Calculated properties

LaAlO₃/Y₀.₅La₀.₅AlO₃ interface on a (001) LaAlO₃ substrate; a dielectric-dependent hybrid + SOC (remark: this method failed a lab check: barrier for electrons); electron barrier from the first layer into the second layer 0.808 eV
α-BaHfP₂O₈; DFT (r2SCAN); second-order elastic constant C44 45.7 GPa; second-order elastic constant C55 31.1 GPa; second-order elastic constant C66 44.0 GPa; second-order elastic constant C15 -13.6 GPa; second-order elastic constant C25 -17.7 GPa; second-order elastic constant C35 -6.4 GPa
Ba2MnF6 (P-3m1); r2SCAN+U (remark: the magnetic order is undecided); largest atom-resolved magnetic moment 4.24 Bohr magnetons; magnetic polarization J 0.00 T; energy advantage of parallel spin alignment over the best alternative arrangement 0.0 meV per magnetic atom
Ca₂IClF₂ (No. 99); r2SCAN shifted to the HSE06 gap + SOC; energy at which direct absorption first reaches 1 per micrometre 5.16 eV; computed E_onset − Eg 0.14 eV; energy at which direct absorption first reaches 10 per micrometre 5.89 eV; α_dir(589 nm) 0.00 per μm; ideal solar cell efficiency for a 0.5 μm thick absorber with direct absorption only 0.0 %
CuPd₄Nb (No. 12); DFT (r2SCAN); electron occupation of the 4d subshell per niobium atom 4.0; occupied Nb 4d band centre relative to EF -3.23 eV; electron occupation of the 4d subshell per palladium atom 9.3; occupied Pd 4d band centre relative to EF -3.25 eV; electron occupation of the 3d subshell per copper atom 9.7; occupied Cu 3d band centre relative to EF -2.66 eV
CuPd₆Sr₂Ge (No. 12); DFT (r2SCAN); DOS at the Fermi level 0.34 per eV per atom
manganese(II) selenide (MnSe) (No. 25); DFT (PBEsol); largest local spin magnetic moment μ_spin 3.623 Bohr magnetons
CuKSe₃ (No. 15); r2SCAN+rVV10; DOS at the Fermi level 0.20 per eV per atom
trimanganese silicide (Mn₃Si) (No. 223), spins alternating (111) planes; DFT (r2SCAN); net magnetization 0.00 μB/atom
PtNi₆Sb (No. 187); DFT (r2SCAN); magnetic polarization J 0.38 T; spin polarization P at the Fermi energy -66 %
TiHf₇O₁₆ (No. 2); hybrid DFT (HSE06); computed E_gap 4.57 eV
Pt₈Pd₂Zr (No. 12); DFT (r2SCAN); mean Bader effective charge QB of Zr 1.96 e; mean Bader effective charge QB of Pd 0.11 e; mean Bader effective charge QB of Pt -0.27 e
MoW₅La₃₆O₇₂ (No. 2); DFT (r2SCAN); cell volume per atom 16.0 Å³ per atom
2H-CuScO₂; LAK; computed E_gap 2.67 eV [experimental value: CuScO2 (phase not stated): optical gap = 3.3 eV]
AuHf₄SiC₂ (No. 187); DFT (r2SCAN); N_5d(EF) of Hf in states/(eV·Hf atom) 0.59; N_5d(EF) of Au in states/(eV·Au atom) 0.093; N_3p(EF) of Si in states/(eV·Si atom) 0.18; N_2p(EF) of C in states/(eV·C atom) 0.091
a-Si₀.₅₂H₀.₂₅C₀.₂₃ (2.187 g/cc); r2SCAN+rVV10 (remark: a learned potential made the glass); Cahill-Pohl lower limit to the thermal conductivity at room temperature 1.3 W/(m·K); Cahill–Pohl κ_min(T → ∞) 1.7 W/(m·K); longitudinal sound velocity 7.63 km/s; S-wave velocity 4.61 km/s